{"compound": "Tl(BF4)F2(001) surface", "space_group": "P21", "method": "band alignment in G0W0 (on r2SCAN's bands)", "surface quasiparticle ionisation energy (IE) from G_0W_0 [eV]": 12.81, "surface one-shot GW electron affinity at the most stable facet [eV]": 7.83}